First-principles data

CuSm₃GeS₇ (P6₃, #173) by r2SCAN meta-GGA → abs(C_Q) for Ge 10.9 MHz, maximum germanium nuclear quadrupole resonance (NQR) frequency 1.82 MHz
LiCO₂Br (Pmmn, #59) by r2SCAN+rVV10 → abs(C_Q) for Br 33.2 MHz, maximum bromine nuclear quadrupole resonance (NQR) frequency 17.4 MHz
Gd2GeCl2 (P-3m1) by r2SCAN+rVV10 → abs(C_Q) for Ge 5.07 MHz, maximum germanium nuclear quadrupole resonance (NQR) frequency 0.843 MHz, zz component of the Cl electric-field-gradient tensor in its principal axis system -1.98 ×10²¹ V/m², EFG asymmetry (Cl) 0.02, abs(C_Q) for Cl 3.92 MHz, maximum chlorine nuclear quadrupole resonance (NQR) frequency 1.96 MHz
Ag3CrBr2F6 (P-1) by r2SCAN+U → abs(C_Q) for Br 182 MHz, maximum bromine nuclear quadrupole resonance (NQR) frequency 92.9 MHz
BaSi₂O₂N₂ (Cmc2₁, #36) by r2SCAN meta-GGA → abs(C_Q) for N 1.79 MHz, maximum nitrogen nuclear quadrupole resonance (NQR) frequency 1.38 MHz
AlNi₃YB (P6/mmm, #191) by r2SCAN meta-GGA → abs(C_Q) for Al 7.98 MHz, maximum aluminum nuclear quadrupole resonance (NQR) frequency 2.39 MHz, zz component of the B electric-field-gradient tensor in its principal axis system -0.06 ×10²¹ V/m², EFG asymmetry (B) 0.00, abs(C_Q) for B 0.054 MHz, maximum boron nuclear quadrupole resonance (NQR) frequency 0.027 MHz
Sc2ZrGa3 (Cmmm) by r2SCAN meta-GGA → abs(C_Q) for Zr 9.75 MHz, maximum zirconium nuclear quadrupole resonance (NQR) frequency 2.72 MHz
RuScYO₆ (P3̄1c, #163) by r2SCAN meta-GGA → abs(C_Q) for O 2.92 MHz, maximum oxygen nuclear quadrupole resonance (NQR) frequency 0.844 MHz
CrCu₂Cs₂Te₄ (C2/m, #12) by r2SCAN+rVV10 → abs(C_Q) for Cu 14.1 MHz, maximum copper nuclear quadrupole resonance (NQR) frequency 7.94 MHz, zz component of the Cr electric-field-gradient tensor in its principal axis system 1.20 ×10²¹ V/m², EFG asymmetry (Cr) 0.39, abs(C_Q) for Cr 4.34 MHz, maximum chromium nuclear quadrupole resonance (NQR) frequency 2.22 MHz
InHf₂B (P6₃/mmc, #194) by r2SCAN meta-GGA → abs(C_Q) for In 528 MHz, maximum indium nuclear quadrupole resonance (NQR) frequency 87.9 MHz, zz component of the B electric-field-gradient tensor in its principal axis system 0.20 ×10²¹ V/m², EFG asymmetry (B) 0.00, abs(C_Q) for B 0.200 MHz, maximum boron nuclear quadrupole resonance (NQR) frequency 0.100 MHz
ZnIr₂Mo (P4/mmm, #123) by r2SCAN meta-GGA → abs(C_Q) for Zn 2.11 MHz, maximum zinc nuclear quadrupole resonance (NQR) frequency 0.634 MHz
Bi₂In₈Zn (Immm, #71) by r2SCAN meta-GGA → abs(C_Q) for Bi 165 MHz, maximum bismuth nuclear quadrupole resonance (NQR) frequency 25.2 MHz
K₄O₁₂Br (Im3̄, #204) by r2SCAN meta-GGA → abs(C_Q) for Br 0.135 MHz, maximum bromine nuclear quadrupole resonance (NQR) frequency 0.071 MHz, zz component of the O electric-field-gradient tensor in its principal axis system 18.3 ×10²¹ V/m², EFG asymmetry (O) 0.80, abs(C_Q) for O 11.4 MHz, maximum oxygen nuclear quadrupole resonance (NQR) frequency 3.10 MHz
EuSrI₂F₂ (P4mm, #99) by r2SCAN+rVV10 → abs(C_Q) for Eu 180 MHz, maximum europium nuclear quadrupole resonance (NQR) frequency 53.9 MHz, zz component of the F electric-field-gradient tensor in its principal axis system 0.56 ×10²¹ V/m², EFG asymmetry (F) 0.21
AgPbAsTe3 (P21/m) by r2SCAN+rVV10 → abs(C_Q) for As 32.7 MHz, maximum arsenic nuclear quadrupole resonance (NQR) frequency 17.3 MHz
AlMoO₉P₂ (P4/ncc, #130) by r2SCAN+U → abs(C_Q) for Mo 11.5 MHz, maximum molybdenum nuclear quadrupole resonance (NQR) frequency 3.46 MHz, zz component of the P electric-field-gradient tensor in its principal axis system -0.60 ×10²¹ V/m², EFG asymmetry (P) 0.99